Calculations on monoclinic Ag2PbO2 (silver plumbite) (space group C2/c) with SevenNet-l3i5 (machine-learned potential) yield a cell volume V (Z = 4) of 374.1 Å³.
With r²SCAN, we obtain for orthorhombic SrCa5 (space group Amm2) a cell volume V of 543.1 Å³ and a number of atoms in the cell of 12.
Calculations on Y5SiSe5 (space group C2/m) with GGA-PBEsol yield a cell volume V of 554.9 Å³ and a number of formula units Z of 2.
Calculations on orthorhombic HgZnCd2S4 (space group Amm2) with WC yield a volume of the conventional unit cell of 371.5 Å³, a number of formula units Z of 2 and a volume per atom of 23.22 Å³.
Calculations on WCo5 (space group P-62m) with GGA-PBEsol yield a unit-cell volume of 65.46 Å³ and a number of formula units Z of 1.
Calculations on trigonal HgZnSe2 (space group P3m1) with Stillinger-Weber (force field) yield a conventional cell volume (12 atoms) of 303.4 Å³ and a volume per atom of 25.28 Å³.
Calculations on cubic VReGa8 (space group Pm-3m) with r²SCAN yield a unit cell volume (10 atoms) of 188.6 Å³ and a volume per atom of 18.86 Å³.
Calculations on rhombohedral ScInSe2 (space group R-3m) with r2SCAN+rVV10 yield a unit cell volume (hexagonal axes, 12 atoms) of 300.1 Å³ and a volume per atom of 25.01 Å³.
With GGA-PBEsol, we obtain for TiOF (space group R-3m) a unit cell volume (hexagonal axes, 18 atoms) of 178.2 Å³.
Calculations on monoclinic LiScW2O8 (lithium scandium tungstate) (space group C2/c) with r²SCAN yield a volume of the conventional unit cell (48 atoms) of 543.8 Å³.
With r2SCAN+rVV10, we obtain for CaCI (space group C2/m) a unit cell volume of 329.3 Å³ and a number of formula units Z of 4.
Calculations on A15 Zr3Au (space group Pm-3n) with r2SCAN-L yield a volume of the conventional unit cell of 168.6 Å³ and a number of atoms in the cell of 8.
With GGA-PBEsol, we obtain for trigonal NbCr3Al2C2 (space group P3m1) a conventional cell volume (8 atoms) of 93.65 Å³.
With SevenNet-l3i5 (machine-learned potential), we obtain for tetragonal Sr2HfTiO6 (space group P4/mmm) a unit cell volume of 132.4 Å³, a number of atoms in the cell of 10 and a volume per atom of 13.24 Å³.
Calculations on β-cobalt with GGA-PBEsol yield a cell volume of 41.53 Å³ and a number of atoms in the cell of 4.
Calculations on orthorhombic Hf2BC3 (space group Imm2) with GGA-PBEsol yield a cell volume V of 111.4 Å³ and a number of atoms in the cell of 12.
With r2SCAN+U, we obtain for triclinic CuNiF6 (space group P-1) a unit cell volume (8 atoms) of 86.08 Å³.
With GGA-PBEsol, we obtain for rhombohedral PdSnF6 (space group R-3) (remark: doubtful: two programs disagree under PBEsol) a cell volume V (hexagonal axes, 24 atoms) of 382.6 Å³.
With GGA-PBE, we obtain for fcc magnesium metal a unit cell volume of 91.94 Å³ and a number of atoms in the cell of 4.
Calculations on hexagonal CdAg3 (space group P6_3/mmc) with vdW-DF2 yield a volume of the unit cell of 167.6 Å³, a number of formula units Z of 2 and a volume per atom of 20.95 Å³.
With r²SCAN, we obtain for TaNbSe5 (space group P2/m) a volume of the conventional unit cell of 404.8 Å³ and a number of formula units Z of 2.
Calculations on monoclinic Sn4SiGe3 (space group Cm) with r²SCAN yield a unit cell volume (16 atoms) of 453.5 Å³ and a volume per atom of 28.35 Å³.
Calculations on monoclinic Sn2STe (space group Cm) with PET-OMat-S (machine-learned potential) yield a cell volume of 232.5 Å³ and a number of formula units Z of 2.
Calculations on trigonal Li2PbF6 (lithium hexafluoroplumbate) (space group P-31m) with HSE yield a unit cell volume of 103.0 Å³ and a number of atoms in the cell of 9.
With HSE12s, we obtain for ZrScCo4Al2 (space group P4/mmm) (remark: doubtful) a unit cell volume (16 atoms) of 248.9 Å³.
With r²SCAN, we obtain for trigonal LaIr2O6 (space group P-31m) a cell volume of 122.7 Å³ and a number of atoms in the cell of 9.
Calculations on triclinic GeNb9O9Cl20F (space group P1) with r2SCAN+D4 yield a unit cell volume (Z = 1) of 844.0 Å³ and a volume per atom of 21.10 Å³.
With PET-OMAD-S (machine-learned potential), we obtain for tetragonal RbAgBr2 (space group P4/mmm) a conventional cell volume of 123.3 Å³ and a number of atoms in the cell of 4.
With vdW-DF2, we obtain for NaCl-type scandium bismuthide a volume of the conventional unit cell (Z = 4) of 236.5 Å³.
Calculations on trigonal BaSr2RuSb2O6 (space group P3m1) with r²SCAN yield a unit cell volume of 191.5 Å³ and a number of atoms in the cell of 12.
With GGA-PBEsol, we obtain for orthorhombic LiSbTe2 (space group Pnnm) a cell volume of 223.1 Å³ and a number of formula units Z of 2.
With r²SCAN, we obtain for monoclinic La2MgFeO6 (space group C2/m) a cell volume V (Z = 2) of 238.4 Å³.